| crystal | symmetry | case | theory | remark | substitution energy [eV] |
|---|---|---|---|---|---|
| BeCu<sub>2</sub>SiTe<sub>4</sub> | I-42m, no. 121 | Pd substitutional on Cu (PdCu), site fraction 1/8 | MS-B86bl | doubtful: it includes the strain energy of another functional's geometry | 0.1 |
| Hf2MnCo3 | R-3m | Cu substituting for Co, 1 in 12 | MACE-MPA-0 (machine-learned potential) | - | 0.6 |
| Sc<sub>4</sub>Ir<sub>3</sub> intermetallic | R-3m, no. 166 | La substitutional on Sc (LaSc) (7-fold site), site fraction 1/16 | HSE06 hybrid DFT | - | 1.3 |
| CoNi2Cu2Al5 | P4mm | Zn substituting for Cu (next to 8 Al, 5 Cu and 1 Ni), 1 in 8 | GGA-PBEsol | - | 0.9 |
| SrCaPb intermetallic | Pnma, no. 62 | In substitutional on Pb (InPb), site fraction 1/8 | DFT-LDA | doubtful: it includes the strain energy of another functional's geometry | 1.1 |
| chalcopyrite copper aluminum diselenide | I-42d, no. 122 | As substitutional on Cu (AsCu), site fraction 1/10 | DFT-LDA | doubtful: it includes the strain energy of another functional's geometry | 2.4 |
| TiTaW intermetallic | P3m1, no. 156 | Mn substitutional on Ta (MnTa), site fraction 1/9 | r2SCAN meta-GGA | - | 0.5 |
| manganese ditelluride | Cmcm, no. 63 | Cr substitutional on Mn (CrMn), site fraction 1/8 | rVV10 | - | 0.3 |
| Y<sub>3</sub>Pt<sub>2</sub>AuZn<sub>3</sub> intermetallic | P31m, no. 157 | Mn substitutional on Pt (MnPt), site fraction 1/6 | MACE-MPA-0 (machine-learned potential) | - | 3.1 |
| MnGa | R-3m | V substituting for Mn (site 1 of 3), 1 in 13 | GGA-PBEsol | doubtful | -0.5 |
| Hf3Zr2TaN6 | P3m1 | C substituting for N (site 5 of 6), 1 in 24 | r²SCAN+rVV10 | - | 1.2 |
| Rb<sub>2</sub>Pt<sub>3</sub>S<sub>4</sub> (rubidium platinum sulfide) | Fmmm, no. 69 | O substitutional on S (OS), site fraction 1/16 | vdW-DF2 | doubtful: it includes the strain energy of another functional's geometry | 0.0 |
| hexagonal palladium monotelluride | - | Zr substitutional on Pd (ZrPd), site fraction 1/16 | r2SCAN meta-GGA | - | -1.1 |
| Ga<sub>3</sub>Al<sub>2</sub>As<sub>5</sub> (gallium aluminum arsenide) | I-4m2, no. 119 | Ge substitutional on Ga (GeGa) (site 2 of 2), site fraction 1/9 | vdW-DF3-opt2 | doubtful: it includes the strain energy of another functional's geometry | 1.4 |
| PtPd<sub>5</sub> intermetallic | P-6m2, no. 187 | Cd substitutional on Pd (CdPd) (site 2 of 3), site fraction 1/45 | GGA-PBEsol | - | -1.1 |
| ScSbSe2Te | - | S substituting for Te (next to 3 Sb) in a sheet, 1 in 6 | HSE06 hybrid DFT | doubtful: it includes the strain energy of another functional's geometry | -0.1 |
| Ba3W2O9 | R-3c | Gd substituting for Ba, 1 in 6 | HSE06 hybrid DFT | doubtful: it includes the strain energy of another functional's geometry | 1.5 |
| β-strontium orthosilicate | P2<sub>1</sub>/c, no. 14 | Ni substitutional on Si (NiSi), site fraction 1/4 | r2SCAN meta-GGA | - | 8.5 |
| NbWS<sub>4</sub> (niobium tungsten sulfide) | Cm, no. 8 | Ta substitutional on Nb (TaNb) (site 1 of 2), site fraction 1/6 | DFT-LDA | doubtful: it includes the strain energy of another functional's geometry | 0.1 |
| WSnS4 | P-3m1 | Se substituting for S (site 3 of 4), 1 in 24 | PET-OMat-S+D3(BJ) (machine-learned potential) | - | 0.4 |
| gallium(II) sulfide | R-3m, no. 166 | Fe substitutional on S (FeS), site fraction 1/26 | rVV10 | - | 4.1 |
| rutile titanium dioxide | - | Lu substitutional on Ti (LuTi), site fraction 1/8 | HSE06 hybrid DFT | doubtful: it includes the strain energy of another functional's geometry | 2.6 |
| Nb3Ir | Pm-3n | Na substituting for Nb, 1 in 24 | PET-MAD-S 1.6 (machine-learned potential) | - | 2.8 |
| In4AlN2As3 | Cm | Si substituting for In (next to 4 As), 1 in 12 | GGA-PBEsol | - | -0.4 |
| Ga<sub>2</sub>AlBP<sub>4</sub> | P3m1, no. 156 | S substitutional on P (SP) (next to 1 Al and 3 Ga), site fraction 1/16 | r2SCAN meta-GGA | - | 0.4 |
| VCo3 | Pm-3m | Rh substituting for Co, 1 in 24 | r2SCAN meta-GGA | - | -0.3 |
| Ba<sub>3</sub>Au<sub>3</sub>Ag<sub>2</sub> intermetallic | P2<sub>1</sub>/m, no. 11 | In substitutional on Ag (InAg), site fraction 1/8 | MS-B86bl | doubtful: it includes the strain energy of another functional's geometry | -0.1 |
| IrGe<sub>4</sub> (iridium germanide) | P3<sub>1</sub>21, no. 152 | Bi substitutional on Ge (BiGe) (site 2 of 3), site fraction 1/24 | optB88-vdW | doubtful: it includes the strain energy of another functional's geometry | 0.7 |
| TaMoIr<sub>2</sub> intermetallic | P4/mmm, no. 123 | Pt substitutional on Ir (PtIr), site fraction 1/16 | HSE06 hybrid DFT | - | -0.3 |
| RuIr intermetallic | Cm, no. 8 | Au substitutional on Ru (AuRu) (site 5 of 5), site fraction 1/15 | MACE-MPA-0 (machine-learned potential) | - | 1.5 |
| Co<sub>4</sub>Si<sub>5</sub> (cobalt silicide) | P2<sub>1</sub>/m, no. 11 | Ir substitutional on Co (IrCo) (site 2 of 4), site fraction 1/16 | HSE06 hybrid DFT | - | -1.4 |
| ZrV<sub>2</sub>Te<sub>6</sub> (zirconium vanadium telluride) | - | P substitutional on Te (P<sub>Te</sub>) (next to 2 V and 1 Zr) in a sheet, site fraction 1/18 | HSE06 hybrid DFT | doubtful: it includes the strain energy of another functional's geometry | 1.1 |